Compound	Space group	Case	Method	Result
Sc2YRb3Te6	C2/m	-	r2SCAN+rVV10	hole mass (along a) 0.34 m_e; hole mass (along b) 0.34 m_e; hole mass (normal to the ab plane) 2.9 m_e
BiIn4Mg3	C2/m	-	r2SCAN	electrons per atom (filled shells, In 5s) 1.4; band centre from the Fermi level (filled shells, In 5s) -4.97 eV; electrons per atom (filled shells, In 5p) 2.3; band centre from the Fermi level (filled shells, In 5p) -3.27 eV; electrons per atom (filled shells, Bi 6s) 1.9; band centre from the Fermi level (filled shells, Bi 6s) -11.10 eV
WGaCdO5	C2/c	-	r2SCAN+U	sizes of spin moments (with spin-orbit coupling, W) 0.43 μB; net spin moment (with spin-orbit coupling) 0.97 μB per formula unit
MnCr3Zr2(20-1)	C2/m	outermost layer half a plane of Cr, subsurface Zr	r2SCAN	tensile surface stress averaged over directions 0.1 N/m
TiHfS6	Pm	temperature: 600 K	r2SCAN+rVV10	frequency below which heat is carried (50%) 49 cm-1; frequency below which heat is carried (90%) 149 cm-1
ScBiO4	Cmmm	-	r2SCAN	volume 12.9 Å³/atom
In2Te3 (diindium tritelluride)	I4_1md	-	r2SCAN+rVV10	vibrational free energy (50 K) 16 meV/atom; vibrational free energy (100 K) 7 meV/atom; vibrational free energy (200 K) -26 meV/atom; vibrational free energy (298 K) -71 meV/atom; vibrational free energy (600 K) -254 meV/atom; vibrational free energy (1000 K) -556 meV/atom
In3NpCl7	Cm	-	r2SCAN+U	energy above hull 110 meV/atom; density 4.00 g/cm³